trigonal Au₂GeSTe₂ [P3m1], same cell size and shape as In₂GeSTe₂; DFT (r2SCAN) (remark: doubtful: a control may not isolate what it is meant to, or may not be quite as described); average DOS within approximately ±0.2 eV of the Fermi level: 0.490 states/eV per atom
Ti2Co2Pd [P4/mbm], (101) surface, 5.3 Å film; DFT (PBEsol); average DOS within approximately ±0.2 eV of the Fermi level: 0.758 states/eV per atom